amorphous N37.66Si36.36H25.97 (mass density 2.3 g cm⁻³) was studied in r2SCAN+rVV10 (remark: a learned potential made the glass), where its optical dielectric constant equals 3.82 and its ε_static equals 6.47.

Within r2SCAN+rVV10, amorphous Si92H8 at 2.391 g/cm³ (remark: a learned potential made the glass) is found to have an optical dielectric constant of 18.1 and an ε_static of 19.4.

Within r2SCAN+rVV10, amorphous Hf91La9 oxide (remark: a learned potential made the glass) is found to have an optical dielectric constant of 4.36 and an ε_static of 21.0.

amorphous (SiO2)0.66(MgO)0.34 was studied in r2SCAN+rVV10 (remark: a learned potential made the glass), where its optical dielectric constant equals 2.39 and its ε_static equals 5.97.

Within r2SCAN+rVV10, amorphous Si0.76B0.24O0.545N0.89 (remark: a learned potential made the glass) is found to have an optical dielectric constant of 3.21 and an ε_static of 6.12.